First-principles data

formula, symmetry, method, result
K2Ac2PaTe6, #12, r²SCAN+rVV10, magnetization 0.025 T
K3NpV2S6, #12, DFT (r2SCAN), magnetization 0.34 T; P(E_F) 100 %
CoRhP, #62, DFT (r2SCAN), magnetization 0.24 T; P(E_F) -47 %
BiInRuO6, #163, DFT (r2SCAN), magnetization 0.21 T; P(E_F) 74 %